When Ba3Lu2S6 in I4/mmm is calculated with PET-OMat-S (machine-learned potential), the volume of the conventional unit cell is 654.9 Å³, the number of atoms in the cell is 22 and the volume per atom is 29.77 Å³.
When hexagonal CPd3 in #182 is calculated with LDA, the volume of the unit cell is 99.66 Å³ and the number of formula units Z is 2.
We ran r2SCAN on La5Ge5Si2 in C2/m and found that its unit cell volume is 601.2 Å³ and its number of atoms in the cell is 24.
When cubic CoGaRuV in #216 is calculated with r2SCAN, the volume of the unit cell (16 atoms) is 203.2 Å³.
When tetragonal AgInO4Zn2 in #121 is calculated with LDA, the unit cell volume (Z = 2) is 211.9 Å³.
We ran r2SCAN+rVV10 on SmYGeBr2 in P3m1 and found that its conventional cell volume is 147.5 Å³, its number of formula units Z is 1 and its volume per atom is 29.50 Å³.
When rhombohedral Bi2CdO6Tc in #146 is calculated with vdW-DF3-opt2, the unit cell volume (hexagonal axes) is 418.5 Å³ and the number of atoms in the cell is 30.
We ran r2SCAN+SOC on rhombohedral Cl3H4NPb in #146 and found that its cell volume V (hexagonal axes, Z = 3) is 527.4 Å³.
When YTi2N2 in Immm is calculated with r2SCAN, the volume of the conventional unit cell is 137.6 Å³ and the number of formula units Z is 2.
When monoclinic Fe10GeSi in #12 is calculated with SevenNet-l3i5 (machine-learned potential), the volume of the conventional unit cell is 274.0 Å³ and the number of formula units Z is 2.
We ran rev-vdW-DF2 on tetragonal BIn2P3 in #119 and found that its unit cell volume (12 atoms) is 249.5 Å³.
We ran vdW-DF3-opt2 on orthorhombic CdCu2GeS4 and found that its unit-cell volume (16 atoms) is 318.4 Å³.
When trigonal LaO6Y3 in #156 is calculated with r2SCAN, the unit cell volume is 142.6 Å³ and the number of atoms in the cell is 10.
We ran Stillinger-Weber (force field) on Zn4Se2STe in I-42m and found that its volume of the unit cell is 376.4 Å³ and its number of formula units Z is 2.
When orthorhombic AlCu6Si in #25 is calculated with r2SCAN, the unit cell volume is 94.56 Å³ and the number of formula units Z is 1.
When rhombohedral GeIn2MgO6 in #146 is calculated with PBEsol, the cell volume V (hexagonal axes) is 331.8 Å³ and the number of formula units Z is 3.
When 4H-SZn in #186 is calculated with Stillinger-Weber (force field), the volume of the conventional unit cell (Z = 4) is 158.0 Å³ and the volume per atom is 19.75 Å³.
We ran r2SCAN+rVV10 on monoclinic BCs2KP2 in #12 and found that its volume of the conventional unit cell is 829.9 Å³ and its number of atoms in the cell is 24.
We ran r2SCAN on Hf4Mo4Re3Cu in P3m1 and found that its volume of the unit cell is 206.3 Å³, its number of formula units Z is 1 and its volume per atom is 17.19 Å³.
We ran r2SCAN on half-Heusler BiCoHf and found that its cell volume V is 231.8 Å³, its number of atoms in the cell is 12 and its volume per atom is 19.32 Å³.
We ran r2SCAN on monoclinic AcPt2Si2 in #12 and found that its cell volume V is 772.4 Å³, its number of atoms in the cell is 40 and its volume per atom is 19.31 Å³.
We ran r2SCAN on rhombohedral CaIrO3 in #167 and found that its unit cell volume (hexagonal axes) is 345.3 Å³ and its number of atoms in the cell is 30.
We ran r2SCAN on Zr3Ti2Si3 in P63/mcm and found that its volume of the unit cell (16 atoms) is 280.3 Å³.
When tetragonal N2ReTa2 in #139 is calculated with r2SCAN, the unit cell volume (Z = 2) is 114.9 Å³.
When C13H6F4O4S in P212121 is calculated with SevenNet-0+D3(BJ) (machine-learned potential), the unit-cell volume is 1216 Å³ and the number of atoms in the cell is 112.
We ran rSCAN on tetragonal CoNiRu2 in #123 and found that its unit cell volume is 49.28 Å³, its number of formula units Z is 1 and its volume per atom is 12.32 Å³.
We ran LDA+U on hexagonal AgMnO2 in #194 and found that its cell volume V (8 atoms) is 95.62 Å³ and its volume per atom is 11.95 Å³.
We ran r2SCAN on trigonal As2CaCuFe in #156 and found that its unit cell volume (Z = 1) is 97.45 Å³.
When Sn5Si3 in Cm is calculated with PBEsol, the unit cell volume is 460.0 Å³ and the number of formula units Z is 2.
We ran PET-OMAD-S (machine-learned potential) on TiTa in P4/mmm and found that its volume of the conventional unit cell is 136.3 Å³ and its number of formula units Z is 4.
We ran r2SCAN on CaZn2P2 in P-3m1 and found that its cell volume V (Z = 1) is 95.15 Å³.
When orthorhombic BiO2Se2Ta in #65 is calculated with MACE-MPA-0 (machine-learned potential), the unit-cell volume (Z = 2) is 241.7 Å³.